[r²SCAN+D4] HoI3O9 (P21/c) (remark: 4f moments left out): magnetic moment = 0.00 μB per formula unit
[r²SCAN] Al5As4IrTe2 (P42/mmc): total spin moment = 0.00 μB per formula unit
[r²SCAN] GeHNaSi (P3m1): magnetic moment per formula unit = 0.00 μB
[r²SCAN+rVV10] Br2Ca4SSi (Cccm): magnetic moment = 0.00 μB per formula unit
[PBE] Au9Cs2Cu6 (P4/mmm): total spin moment = 0.00 μB per formula unit
[PBE] Cl6ThTl2 (P-3m1): total magnetic moment per formula unit = 0.00 μB
[r²SCAN] Pd5SbTe4 (R-3m): total spin moment = 0.00 μB per formula unit
[r²SCAN+rVV10] zirconium tetrabromide (P2/c): total spin moment = 0.00 μB/formula unit
[BLYP] PbBiFeZrO6 (Imm2) (remark: another spin order may be lower): total spin moment per formula unit = 5.0 μB
[HSE06] GeLi5Mg2 (P4/mmm): net magnetic moment = 0.00 μB/formula unit
[r²SCAN] As2CuO7Sr (P21/c): net moment = 0.00 μB/formula unit
[r²SCAN+D4] GaSe3S3Cl3 (P-1): total magnetization = 0.00 μB per formula unit
[r²SCAN+rVV10] BrFGa2La5Ni2PtSi3 (R3m) (remark: the magnetic order is undecided): total spin moment = 0.37 μB/formula unit
[r²SCAN+rVV10] HgMoSe2 (R3m): total magnetic moment per formula unit = 0.00 μB
[r²SCAN] BGaO4Zn (Pnma): total spin moment = 0.00 μB/formula unit
[PBE0] Ca16PbSi7O32 (Pm): total magnetization = 0.00 μB per formula unit
[N12] AgCoIrTi (P4222) (remark: another spin order may be lower): magnetic moment = 0.74 μB per formula unit
[r²SCAN] F6RuY (R-3m) (remark: another spin order may be lower): magnetic moment per formula unit = 1.00 μB
[r²SCANh] O6PdTi2 (Cmmm): total spin moment per formula unit = 0.00 μB
[r²SCAN] H2SnTi3 (P42/mmc) (remark: the magnetic order is undecided): magnetic moment per formula unit = 1.31 μB
[r²SCAN] Na2ZnGaH2 (R3m): magnetic moment = 0.00 μB/formula unit
[HSE06] MnS4Sn (P2/m) (remark: other calculations of this phase find no net moment): magnetic moment = 3.0 μB per formula unit
[HSE06] MgIrRuMnC (Pmmm) (remark: not the ground state): net moment per formula unit = 4.14 μB
[PBEsol] Ag4S7Te (R3): total spin moment per formula unit = 0.00 μB